DFT results

NaSr2AcTe3Se [Pm] by MACE-MPA-0 (machine-learned potential) -> unit cell volume (Z = 1) 285.7 Å³
tetragonal Ca₄CdO₅ [I4/m] by DFT (r2SCAN) -> unit cell volume 271.4 Å³, number of formula units Z 2
triclinic Hg₃GeS₄ [P1] by DFT-LDA -> unit cell volume (8 atoms) 169.2 Å³
Ga2AsSb [P-4m2] by DFT (PBEsol) -> unit cell volume 204.5 Å³, number of formula units Z 2, volume per atom 25.56 Å³